Simulation summary

Calculations on Cs₂CuPdO₄ [Amm2] with r2SCAN+U yield a Drude plasma energy ħΩ_p of 0.92 eV, an RMS Fermi velocity of 0.96 ×10⁵ m/s, a ρ0λ product of 69.6 ×10⁻¹⁶ Ω m², a minimum unscreened plasma frequency of 0.26 eV, a plasma frequency along the direction where it is highest of 1.52 eV and a product of resistivity and electron mean free path along the most favourable axis of 28.5 ×10⁻¹⁶ Ω m².
With r2SCAN+rVV10, we obtain for a-HfO₂–Sc₂O₃–TiO₂ (75 mol% HfO₂, 8.7 mol% Sc₂O₃, 16.3 mol% TiO₂) (remark: a learned potential made the glass) a cv (harmonic, 100 K) of 0.130 J/(g K), a cv (harmonic, 150 K) of 0.199 J/(g K), a cv (harmonic, 200 K) of 0.254 J/(g K), a cv (harmonic, 250 K) of 0.295 J/(g K), a cv (harmonic, 300 K) of 0.325 J/(g K) and a cv (harmonic, 400 K) of 0.364 J/(g K).
With PBEsol, we obtain for Ti₄InN₂S [P6̄m2] a B0 of 170 GPa.
Calculations on LiPuO2(AsO4) [P-1] with r²SCAN yield a shortest As–O bond length of 1.67 Å, a shortest Pu–O bond length of 1.75 Å and a shortest Li–O bond length of 2.00 Å.
With r2SCANh, we obtain for K₂PdS [Cmcm] a calculated energy band gap of 1.27 eV.
With r2SCAN, intrinsic part, bands filled at 300 K, we obtain for sillenite Bi₁₂AlO₂₀ a r2SCAN spin Hall conductivity with spin polarization parallel to the spin current of 69 ħ/e S/cm and a r2SCAN SHC of 79 ħ/e S/cm.
Calculations on the point defect Sn_Mg in Mg₆SnO₈ [Fm3̄m] with r2SCAN with HSE06 band edges (remark: further charges may be stable; The perfect crystal gains by a distortion that a defect or a carrier set off in another calculation, so it is probably unstable at 0 K, and these numbers are for the undistorted form) yield a zero-phonon line for hole capture in charge state 0 of 3.84 eV, a relaxation energy for hole capture in charge state 0 of 1.37 eV, a mean energy of the phonons coupled to hole capture by a centre of charge 0 of 69 meV, a Huang–Rhys factor (lower bound) for hole capture in the 0 charge state of 20.0 and a PL band maximum ħω_max for radiative capture of a VBM hole in charge state 0 of 2.47 eV.
With HSE06, we obtain for Ga4AlP3Sb2 [R3m] a ΔHf of -0.37 eV atom⁻¹.
Calculations on Tl₂Cr₂SnSe₆ [C2/m] with r2SCAN+rVV10 yield a maximum spin moment within an atomic sphere of 2.89 μ_B.
Calculations on Ag₃Au [Pmmm] with r²SCAN yield a mean atomic volume of 17.3 Å^3/atom.
With r²SCAN, we obtain for La₆CuIn₂ [P6̄2m] (remark: metallic, and in good metals electrons carry most of the heat) a ratio of bulk to shear moduli (K/G) of 2.11, a compressional wave velocity of 3.00 km s⁻¹, a sound velocity vT (shear mode) of 1.61 km s⁻¹, an average speed of sound of 1.80 km s⁻¹, a Debye temperature of 169 K and a minimal lattice thermal conductivity (k_min) of 0.34 W/mK.
Calculations on Sr₃Zn₂Al₄ [C2/m] with r²SCAN yield a stiffness matrix element C46 of -5.6 GPa.
Calculations on CuZn₂AlTe₄ [I4̄2m] with r²SCAN (remark: without LO-TO splitting) yield a highest Γ-point phonon frequency of 304 cm⁻¹.
Calculations on TaW₄Mo [P2₁/m] with r²SCAN yield a R(450 nm) of 53 %, a R(550 nm) of 53 %, a R(633 nm) of 58 % and a R(650 nm) of 59 %.
With r²SCAN, we obtain for LaSc₄In₅ [P4/mmm] a B0 of 66 GPa.
Calculations on PbMnCl₆ [R3̄m] with r2SCAN+U+rVV10 yield a shortest Mn–Cl bond length of 2.28 Å and a shortest Pb–Cl bond length of 2.99 Å.